Calculations on Ca2ZnPAs (Cmc21) with MACE-MPA-0 (machine-learned potential) yield a formation energy from the elements of -0.98 eV/atom.

With r2SCAN, we obtain for NbWNi14 (P4/mmm, #123) a ħω_p of 2.39 eV, a r.m.s. Fermi speed of 1.60 ×10⁵ m/s, a ρλ of 18.6 ×10⁻¹⁶ Ω m², a lowest Drude plasma frequency of 1.81 eV, a largest principal plasma frequency of 2.64 eV and a resistivity–mean free path product along the best axis of 16.5 ×10⁻¹⁶ Ω m².

With r2SCAN, we obtain for Sc2PtAu (Amm2, #38) a N(EF) with SOC of 0.52 per eV per atom.

Calculations on BaLaN (P4/nmm) with HSE12s (remark: doubtful: differences from other cells or methods may come from unequal k-meshes, smearings or other settings; without LO-TO splitting) yield a maximum zone-center phonon frequency (no LO-TO splitting) of 390 cm^-1.

With r²SCAN+U+rVV10, we obtain for Pu2VCl8 (C2/m, #12) a formation energy from the elements of -2.17 eV/atom.

Calculations on FeCoGe4 (I4/mcm, #140) with r2SCAN yield a free-carrier plasma energy without interband screening of 1.97 eV, a lowest plasmon energy ħω_pl of 18.76 eV, a solar absorptivity of the opaque material of 41 %, a daylight transmittance of a 10 nm film of 15 %, a spectral width of the hyperbolic regime of 0.00 eV and a mean imaginary part of the interband dielectric function from 800 to 2500 nm of 43.

Calculations on MnTe (F-43m) with Boltzmann equation in r²SCAN+rVV10 (remark: without scattering by spins) yield a ratio of largest to smallest principal lattice thermal conductivity at room temperature from the phonon Boltzmann equation at the r²SCAN level of 1.00, a lowest principal lattice thermal conductivity at room temperature from the phonon Boltzmann equation with r2SCAN force constants of 9.37 W/(m K) and an average κ_lat (r2SCAN+vdW, 300 K) of 9.37 W/(m K). Experimentally, MnTe (P63/mmc) has a thermal conductivity of 0.013 W/(cm K) (298 K, stoichiometric).

With r2SCAN, we obtain for Ti2FeNi9 (P4/mmm, #123) a rigidity modulus of 107 GPa, a Young's modulus of 275 GPa, a lateral contraction ratio ν of 0.28, a crystal density of 8.38 g/cm³, a bulk modulus −V(∂P/∂V) of 213 GPa and a universal anisotropy index (5G_V/GR + KV/KR − 6) of 0.63.